Computed values

When conduction electrons in ordered BeSiAs1.5P0.5 (space group C2) is calculated with r2SCAN with spin–orbit coupling, the maximum S²σ/τ at 300 K for abs(S) ≥ 100 μV/K is 7.9 ×10¹⁰ W/(m K² s) and the maximum S²σ/τ at 600 K for abs(S) ≥ 100 μV/K is 30 ×10¹⁰ W/(m K² s).
We ran HSE06 with spin–orbit coupling on hole carriers in Sr3Sn2O7 (space group I4/mmm) and found that its highest power factor normalised by the relaxation time at 300 K is 8.3 ×10¹⁰ W/(m K² s), its highest power factor normalised by the relaxation time at 600 K is 21 ×10¹⁰ W/(m K² s) and its highest power factor normalised by the relaxation time at 900 K is 31 ×10¹⁰ W/(m K² s).
We ran HSE06 with spin–orbit coupling on holes in Zn2Sn2SbAs3 (space group C2) and found that its highest power factor normalised by the relaxation time at 300 K is 5.8 ×10¹⁰ W/(m K² s), its highest power factor normalised by the relaxation time at 600 K is 22 ×10¹⁰ W/(m K² s) and its highest power factor normalised by the relaxation time at 900 K is 44 ×10¹⁰ W/(m K² s).
We ran HSE06 with spin–orbit coupling on hole carriers in rhombohedral Sb2Te3 (space group R-3m) and found that its highest power factor normalised by the relaxation time at 600 K is 40 ×10¹⁰ W/(m K² s) and its highest power factor normalised by the relaxation time at 900 K is 61 ×10¹⁰ W/(m K² s).
When hole carriers in ordered Ba0.5Ca0.5Al2O4 (space group P-31m) is calculated with HSE06 with spin–orbit coupling, the highest power factor normalised by the relaxation time at 300 K is 13 ×10¹⁰ W/(m K² s), the highest power factor normalised by the relaxation time at 600 K is 21 ×10¹⁰ W/(m K² s) and the highest power factor normalised by the relaxation time at 900 K is 22 ×10¹⁰ W/(m K² s).
We ran r2SCAN with spin–orbit coupling on conduction electrons in WO3 (space group Pnma) (remark: The undoped crystal's own electrons and holes change the coefficient by 10 μV/K or more up to 10¹⁸ per cm³ at 900 K, and the second set's often at heavier doping and lower temperature too. Those values hang on the gap, and on giving electrons and holes the same relaxation time. r2SCAN usually makes a gap too narrow. HSE06 gives these bands a gap of 1.95 eV) and found that its highest power factor normalised by the relaxation time at 300 K is 34 ×10¹⁰ W/(m K² s), its highest power factor normalised by the relaxation time at 600 K is 74 ×10¹⁰ W/(m K² s) and its highest power factor normalised by the relaxation time at 900 K is 110 ×10¹⁰ W/(m K² s).
When hole carriers in As2TeSe2 (space group R-3m) is calculated with r2SCAN with spin–orbit coupling (remark: The undoped crystal's own electrons and holes change the coefficient by 10 μV/K or more up to 10¹⁹ per cm³ at 600 K and up to 10²⁰ at 900 K, and the second set's often at heavier doping and lower temperature too. Those values, of which some even have their sign reversed, hang on the gap, and on giving electrons and holes the same relaxation time. r2SCAN usually makes a gap too narrow. HSE06 gives these bands a gap of 0.52 eV), the highest power factor normalised by the relaxation time at 300 K is 19 ×10¹⁰ W/(m K² s), the highest power factor normalised by the relaxation time at 600 K is 53 ×10¹⁰ W/(m K² s) and the highest power factor normalised by the relaxation time at 900 K is 94 ×10¹⁰ W/(m K² s).
We ran r2SCAN with spin–orbit coupling on holes in KAuS (space group Cmcm) and found that its highest power factor normalised by the relaxation time at 300 K is 12 ×10¹⁰ W/(m K² s), its highest power factor normalised by the relaxation time at 600 K is 26 ×10¹⁰ W/(m K² s) and its highest power factor normalised by the relaxation time at 900 K is 38 ×10¹⁰ W/(m K² s).
When hole carriers in ordered Hf0.5Ti0.5S3 (space group Pm) is calculated with r2SCAN with spin–orbit coupling (remark: The undoped crystal's own electrons and holes change the coefficient by 10 μV/K or more up to 10¹⁹ per cm³ at 900 K, and the second set's often at heavier doping and lower temperature too. Those values hang on the gap, and on giving electrons and holes the same relaxation time. r2SCAN usually makes a gap too narrow. HSE06 gives these bands a gap of 1.46 eV), the highest power factor normalised by the relaxation time at 300 K is 11 ×10¹⁰ W/(m K² s), the highest power factor normalised by the relaxation time at 600 K is 31 ×10¹⁰ W/(m K² s) and the highest power factor normalised by the relaxation time at 900 K is 51 ×10¹⁰ W/(m K² s).
We ran HSE06 with spin–orbit coupling on electrons in K2CdPb (space group Cmcm) and found that its maximum S²σ/τ at 300 K for abs(S) ≥ 100 μV/K is 6.6 ×10¹⁰ W/(m K² s).
When holes in SrGeO3 (space group C2/c) is calculated with r2SCAN with spin–orbit coupling, the highest power factor normalised by the relaxation time at 300 K is 11 ×10¹⁰ W/(m K² s), the highest power factor normalised by the relaxation time at 600 K is 14 ×10¹⁰ W/(m K² s) and the highest power factor normalised by the relaxation time at 900 K is 14 ×10¹⁰ W/(m K² s).
When holes in CaZr4O9 (space group C2/m) is calculated with HSE06 with spin–orbit coupling, the highest power factor normalised by the relaxation time at 300 K is 2.1 ×10¹⁰ W/(m K² s), the highest power factor normalised by the relaxation time at 600 K is 6.6 ×10¹⁰ W/(m K² s) and the highest power factor normalised by the relaxation time at 900 K is 9.8 ×10¹⁰ W/(m K² s).
When electrons in SrGaAlSe4 (space group P4/nbm) is calculated with HSE06 with spin–orbit coupling, the highest power factor normalised by the relaxation time at 300 K is 3.5 ×10¹⁰ W/(m K² s), the highest power factor normalised by the relaxation time at 600 K is 14 ×10¹⁰ W/(m K² s) and the highest power factor normalised by the relaxation time at 900 K is 26 ×10¹⁰ W/(m K² s).
When hole carriers in NaAuO2 (space group Cmcm) is calculated with HSE06 with spin–orbit coupling, the highest power factor normalised by the relaxation time at 300 K is 13 ×10¹⁰ W/(m K² s), the highest power factor normalised by the relaxation time at 600 K is 34 ×10¹⁰ W/(m K² s) and the highest power factor normalised by the relaxation time at 900 K is 51 ×10¹⁰ W/(m K² s).
We ran r2SCAN with spin–orbit coupling on holes in CaCd2Sb2 (space group P-3m1) (remark: The undoped crystal's own electrons and holes change the coefficient by 10 μV/K or more up to 10¹⁸ per cm³ at 600 K and up to 10¹⁹ at 900 K, and the second set's often at heavier doping and lower temperature too. Those values, of which some even have their sign reversed, hang on the gap, and on giving electrons and holes the same relaxation time. r2SCAN usually makes a gap too narrow. HSE06 gives these bands a gap of 0.56 eV) and found that its highest power factor normalised by the relaxation time at 300 K is 4.8 ×10¹⁰ W/(m K² s), its highest power factor normalised by the relaxation time at 600 K is 14 ×10¹⁰ W/(m K² s) and its highest power factor normalised by the relaxation time at 900 K is 24 ×10¹⁰ W/(m K² s).
When hole carriers in ordered Mg0.4Cd0.2Zn0.4Se (space group Imm2) is calculated with HSE06 with spin–orbit coupling, the highest power factor normalised by the relaxation time at 300 K is 6.2 ×10¹⁰ W/(m K² s), the highest power factor normalised by the relaxation time at 600 K is 13 ×10¹⁰ W/(m K² s) and the highest power factor normalised by the relaxation time at 900 K is 23 ×10¹⁰ W/(m K² s).